First-principles data

Crystal, Symmetry, Method, Result
tetragonal Co1 Fe2 Mn1, I4/mmm, r2SCAN, unit cell volume 93.92 Å³; number of atoms in the cell 8; volume per atom 11.74 Å³
trigonal Ca1 Hf2 N3, P-3m1, r2SCAN, volume of the conventional unit cell 74.58 Å³; number of atoms in the cell 6